First-principles data

alpha-O₃Ti₂ | r²SCAN | magnetic moment: 0.00 μB per atom
orthorhombic FNO₂(100) surface [Cmcm, #63] | r²SCAN+rVV10 | surface ionization energy: 9.31 eV
trigonal BaNbO₈P₂ [P3̄m1, #164], [0001], [11̄00] shear strain component = +2.25% | GGA-PBEsol | energy relative to the unstrained cell: 0.961 meV/atom | shear stress: 0.928 GPa
Cu₃Bi/ZrO₂ stack | r²SCAN with HSE06 band edges (remark: a learned potential made the glass; doubtful) | hole barrier: 3.678 eV
ZnBeO2 [I-42d], holes | r²SCAN + SOC | Seebeck coefficient at 300 K (doping 1e+18 per cm³): 639 μV/K | Seebeck coefficient at 300 K (doping 1e+19 per cm³): 443 μV/K | Seebeck coefficient at 300 K (doping 1e+20 per cm³): 266 μV/K | Seebeck coefficient at 300 K (doping 1e+21 per cm³): 141 μV/K
orthorhombic Bi₃LaMg [Pbcm, #57] | r²SCAN+rVV10 | field gradient Vzz (La): -1.73 ×10²¹ V/m² | field gradient's asymmetry (La): 0.56 | quadrupole coupling size (La): 8.62 MHz | highest NQR line (La): 1.79 MHz | field gradient Vzz (Mg): 0.49 ×10²¹ V/m² | field gradient's asymmetry (Mg): 0.02
orthorhombic CsF₅NiPd [Imma, #74] | r²SCAN+U | gap slope with pressure: -83.8 meV/GPa | calculated gap slope with log volume: 3.50 eV | calculated least direct gap slope with log volume: 3.05 eV | log moment slope with log volume: 0.02 | hydrostatic bulk modulus: 41.8 GPa
triclinic C₁₀H₁₂N₂O₄S [P1̄, #2] | r²SCAN+rVV10 | elastic constant (C44): 10.8 GPa | elastic constant (C55): 10.0 GPa | elastic constant (C66): 4.7 GPa | elastic constant (C14): -3.0 GPa | elastic constant (C15): 0.0 GPa | elastic constant (C16): -1.9 GPa